[r2SCAN+rVV10] Bi2Ba6NS (space group Fm-3m): EFG Vzz (S) = 0.00 ×10²¹ V/m²
[r²SCAN] Y3Mg3AgAl2 intermetallic (space group P-62m): EFG Vzz (Ag) = 1.05 ×10²¹ V/m², asymmetry parameter of the electric field gradient at Ag = 0.00, EFG Vzz (Al) = -1.34 ×10²¹ V/m², asymmetry parameter of the electric field gradient at Al = 0.00, Al quadrupolar coupling magnitude = 4.76 MHz, highest zero-field quadrupole resonance frequency of the Al nuclei = 1.43 MHz
[r2SCAN+rVV10] C2H8CdN4O8Re2S2 (space group P-1): EFG Vzz (Cd) = 6.84 ×10²¹ V/m², asymmetry parameter of the electric field gradient at Cd = 0.89
[r2SCAN+rVV10] C6H4Au2Cl6N2S2 (space group C2/c): EFG Vzz (N) = 2.14 ×10²¹ V/m², asymmetry parameter of the electric field gradient at N = 0.81, N quadrupolar coupling magnitude = 1.06 MHz, highest zero-field quadrupole resonance frequency of the N nuclei = 1.01 MHz, EFG Vzz (S) = 15.6 ×10²¹ V/m², asymmetry parameter of the electric field gradient at S = 0.21